Computed values

LiGd$_2$OsO$_6$ (#14), 189Os nuclear gamma resonance (NGR) spectrum by r2SCAN meta-GGA => isomer shift against a source of ¹⁸⁹Ir (Os) -0.22 mm/s
double perovskite Sr$_2$MgOsO$_6$, 189Os nuclear gamma resonance (NGR) spectrum by r2SCAN meta-GGA => isomer shift against a source of ¹⁸⁹Ir (Os) -1.03 mm/s
BaSr$_2$OsO$_6$(O$_2$) (#10), 189Os nuclear gamma resonance (NGR) spectrum by r2SCAN meta-GGA => isomer shift against a source of ¹⁸⁹Ir (Os) -2.65 mm/s
Cd2UOsO8 (Cmmm), 189Os Mössbauer spectrum by r2SCAN meta-GGA => isomer shift against a source of ¹⁸⁹Ir (Os) -0.76 mm/s
CsK$_2$OsO$_4$ (#119), 189Os nuclear gamma resonance (NGR) spectrum by r2SCAN meta-GGA => isomer shift against a source of ¹⁸⁹Ir (Os) -2.99 mm/s
PbNpOsO$_6$ (#163), 189Os nuclear gamma resonance (NGR) spectrum by r2SCAN meta-GGA => isomer shift against a source of ¹⁸⁹Ir (Os) 0.07 mm/s
osmium trioxide difluoride (OsO$_3$F$_2$) (#14), 189Os nuclear gamma resonance (NGR) spectrum by r²SCAN+rVV10 => isomer shift against a source of ¹⁸⁹Ir (Os) -2.95 mm/s
Ba$_2$InOsO$_6$ (#225), 189Os nuclear gamma resonance (NGR) spectrum by r2SCAN meta-GGA => isomer shift against a source of ¹⁸⁹Ir (Os) 0.09 mm/s
Y$_7$OsBr$_{12}$ (#148), 189Os nuclear gamma resonance (NGR) spectrum by r²SCAN+rVV10 => isomer shift against a source of ¹⁸⁹Ir (Os) -2.99 mm/s